## CsKRb2Mg4P4 in I4mm
r2SCAN+D3(BJ)-ATM results
volume of the unit cell (24 atoms): 634.8 Å³

## Sc₃Pd₂Ag in P4/mmm
PET-MAD-S 1.6 (machine-learned potential) results
volume of the unit cell: 111.3 Å³
number of formula units Z: 1